Task: estimate the GLLB-SC result for SSe3SnZn3 in Pmm2, orthorhombic.
Answer: conduction-band effective mass 0.30 m_e

Q: What does r2SCAN+rVV10 give for BK3P2 in C2/c, monoclinic?
A: The mass-specific isochoric heat capacity at 298 K is 0.695 J g⁻¹ K⁻¹.

Q: What does r2SCAN meta-GGA give for Au7CoSi2 in I4/mmm, tetragonal (remark: doubtful: the run may have ended in a false, metastable or unconverged electronic or spin state)?
A: The spin polarisation near the Fermi level is -65.40 % and the maximum site-projected spin moment is 2.100 μ_B.

Q: What does DD-RSH-CAM give for N_i in N6OP4 in Pnnm, orthorhombic?
A: The transition level ε(+1/0) measured from the VBM is 2.31 eV, the transition level ε(+1/0) measured down from the CBM is 5.42 eV, the transition level ε(0/−1) measured from the VBM is 4.23 eV and the transition level ε(0/−1) measured down from the CBM is 3.50 eV.

Q: What does r2SCAN+SOC give for holes in NH4BeF3 (ammonium trifluoroberyllate) in P2_1/c, monoclinic (remark: The holes are so heavy that they may hop rather than move in bands, which the calculation assumes)?
A: The thermoelectric power (TEP) at 300 K with doping of 1e+18 per cubic centimetre is 802 uV/K, the thermoelectric power (TEP) at 300 K with doping of 1e+19 per cubic centimetre is 604 uV/K, the thermoelectric power (TEP) at 300 K with doping of 1e+20 per cubic centimetre is 405 uV/K and the thermoelectric power (TEP) at 300 K with doping of 1e+21 per cubic centimetre is 207 uV/K.

Task: estimate the r2SCAN+U result for orthorhombic neodymium orthoferrite (temperature: 300 K).
Answer: phonon thermal conductivity (κph) 6.1 W/mK, monoisotopic lattice thermal conductivity 6.1 W/mK, lattice thermal conductivity κL for 100 nm grains 3.8 W/mK, thermal diffusivity due to phonons 2.2 mm²/s, CV 2.80 MJ/(m³ K) and heat-capacity-weighted anharmonic linewidth (% of frequency) 2.5

Task: estimate the r2SCAN+U result for F5TlU in P2_1/c, monoclinic.
Answer: Tl 6s electron count per atom (filled states) 1.9, thallium 6s band centre (filled states only, valence band top at zero) -3.42 eV, Tl 6p electron count per atom (filled states) 0.4, thallium 6p band centre (filled states only, valence band top at zero) -4.93 eV, U 6d electron count per atom (filled states) 1.1 and uranium 6d band centre (filled states only, valence band top at zero) -5.79 eV

Q: What does r2SCAN+rVV10 give for Pd3PtIn2Te6 in P-3m1?
A: The reflectance at a wavelength of 450 nm is 58 %, the reflectance at a wavelength of 550 nm is 63 %, the reflectance at a wavelength of 633 nm is 63 % and the reflectance at a wavelength of 650 nm is 63 %.

Task: estimate the r2SCAN+rVV10 with HSE06 band edges result for ZnF2(110) (P4_2/mnm) deposited on GaP(110) (F-43m).
Answer: Ev(film) - Ev(substrate) -3.94 eV and Ec(film) - Ec(substrate) 0.00 eV

Task: estimate the r2SCAN+rVV10 result for TaN(10-11) (P-6m2) grown on Ge2Sb2Te5(0001) (P-3m1).
Answer: shortest interatomic distance across the interface 2.74 Å and interfacial dipole 0.63 eV

Task: estimate the r2SCAN meta-GGA result for CoIrMn2Si2Ti2 (100) in P-4m2, tetragonal (TiMnIrSi-terminated, with TiMnCoSi beneath, from the bulk band edges).
Answer: valence band maximum below the vacuum level 4.40 eV

Task: estimate the r2SCAN+rVV10 result for TlMn3S6 in P-3m1.
Answer: main component Vzz of the EFG tensor at Tl 16.6 ×10²¹ V/m² and ηQ(Tl) 0.00

Q: What does r2SCAN meta-GGA give for ordered Ge0.5Si0.5 in Pmma, orthorhombic (temperature: 600 K)?
A: The median phonon mean free path for heat conduction is 160 nm, the thermal-conductivity-weighted median phonon group velocity is 3.3 km/s and the median lifetime of heat-carrying phonons is 43 ps.

Q: What does r2SCAN meta-GGA give for CaGa4O8Sr in Imm2, orthorhombic?
A: The 44 component of the elastic stiffness tensor in Voigt notation is 40.6 GPa, the 55 component of the elastic stiffness tensor in Voigt notation is 36.9 GPa and the 66 component of the elastic stiffness tensor in Voigt notation is 36.6 GPa.

Q: What does r2SCAN meta-GGA give for F6RhRu in R-3, rhombohedral?
A: The energy above the convex hull is 0.0 meV atom⁻¹, the energy of cohesion is 3.97 eV per atom and the theoretical density is 5.50 g/cc.

Task: estimate the HSE06+D3(BJ) result for AgHgS in Ima2, orthorhombic.
Answer: theoretical Eg (direct) 1.736 eV and optical transition energy (median) 4.220 eV